We ran r2SCAN+rVV10 on cubic VN(100) grown on rocksaline MgMoN₂(101̄2) (remark: this method failed a lab check: work of separation) and found that its W_sep is 2.48 J/m2.

We ran r2SCAN+rVV10 on zinc-blende ZnTe(110) grown on tetragonal ZrO₂(100) and found that its W_sep is 0.594 J/m2, its shortest interfacial contact distance is 1.96 Å and its interface dipole potential is 1.22 eV.